According to r2SCAN, CuY₂Ge₃ (Fmmm, no. 69) has a g(E_F) of 0.26 per eV per atom. At the r2SCAN level, ScCu2Ga3 (Immm) shows a first-neighbor distance r(Cu–Cu) of 2.35 angstrom, a first-neighbor distance r(Cu–Ga) of 2.40 angstrom and a first-neighbor distance r(Sc–Cu) of 2.83 angstrom. At the HSE06 level, IrLi₂NaCl₆ (R3, no. 146) shows a calculated minimum direct band gap of 3.68 eV, a calculated band gap with SOC of 3.56 eV and a calculated minimum vertical band gap in the presence of SOC of 3.56 eV. At the r2SCAN level, a (100)-oriented Bi₂RhY surface (P4/nmm, no. 129) (4.5 Å thick film) shows a mean distance to the closest neighbouring atom of 2.775 angstrom, a height difference between the highest and lowest nuclei in the film of 3.877 angstrom and a shortest interatomic distance of 2.627 angstrom. At the r2SCAN level, Ga₃CuBa₂Ge₄ (P-4m2, no. 115) (remark: metallic, and in good metals electrons carry most of the heat) shows a K/G of 2.43, a longitudinal wave velocity of 3.83 km s⁻¹, a sound velocity v_T (shear mode) of 1.97 km s⁻¹, a Debye-averaged speed of sound of 2.21 km s⁻¹, a Debye temperature (Θ_D) of 235 K and a κ_L,min of 0.55 W/m·K. In the lab, W2C (phase not stated) shows a work function of 4.58 eV (thermionic emission). According to r2SCAN, a (101)-oriented W₂C surface (Pnnm, no. 58) (terminated by W over C) has a workfunction of 4.41 eV. At the r2SCAN + SOC level, holes in In2GeS4 (C2/m) (remark: The undoped crystal's own electrons and holes change the coefficient by 10 μV/K or more up to 10¹⁹ per cm³ at 900 K, and the second set's often at heavier doping and lower temperature too. Those values hang on the gap, and on giving electrons and holes the same relaxation time. r2SCAN usually makes a gap too narrow. HSE06 gives these bands a gap of 1.15 eV) shows a thermopower S with 1e+18 carriers/cm³ at 600 K of 631 μV/K, a thermopower S with 1e+19 carriers/cm³ at 600 K of 438 μV/K, a thermopower S with 1e+20 carriers/cm³ at 600 K of 245 μV/K and a thermopower S with 1e+21 carriers/cm³ at 600 K of 86 μV/K. According to PBEsol+DMFT, RuCo4Si5 (Cmmm) has a largest lasting magnetic moment of any d shell in the paramagnetic regime of 0.256 μB, a max. d-shell μ_inst of 1.382 μB and a quasiparticle mass enhancement of 1.450. At the MACE-MPA-0 (machine-learned potential) level, Cr₃Se₄ (R-3, no. 148) shows an average volume per atom of 20.5 A^3/atom. At the HSE06 level, Ge3SiO8 (R-3) (remark: doubtful: it includes the strain energy of another functional's geometry) shows an E_form of -1.67 eV/atom. According to HSE06, Pb at the Hf position (Pb_Hf) in a-La₁₈.₁₈Hf₁₈.₁₈O₆₃.₆₄ (arithmetic mean over sites) (remark: this method missed its lab check; a learned potential made the glass) has a vertical (Franck–Condon) -2 → -1 transition level above the VBM of 0.69 eV and an E_CBM − ε_vert(-2→-1) of 4.64 eV. At the r2SCAN+rVV10 level, cubic Si(100)/cubic PbSe(100) shows an interface separation energy of 0.99 J m⁻², a minimum interfacial distance of 2.29 angstrom and an interfacial dipole shift of 0.51 eV. At the HSE06 level, a (001)-oriented PbS₃ surface (P2₁/m, no. 11) (terminated by S over S and S, from the bulk band edges) shows a conduction band minimum below the vacuum level of 4.49 eV. At the r2SCAN level, AlIn₂Mg₅ (I4/mmm, no. 139) shows a first-neighbor distance r(Mg–Al) of 3.07 angstrom, a first-neighbor distance r(Mg–Mg) of 3.07 angstrom and a first-neighbor distance r(Mg–In) of 3.15 angstrom. According to SCAN, MoBaO₄ (I4₁/a, no. 88) (at a pressure of 16 GPa) has an electron band mass of 1.99 mₑ. At the r2SCAN+rVV10 level, Bi₂CeCs₂Se₆ (C2/m, no. 12) shows a Bi-site V_zz of -4.80 ×10²¹ V/m², an EFG asymmetry (Bi) of 0.45, a Bi NQCC (absolute value) of 49.0 MHz and a highest zero-field quadrupole resonance frequency of the Bi nuclei of 8.03 MHz.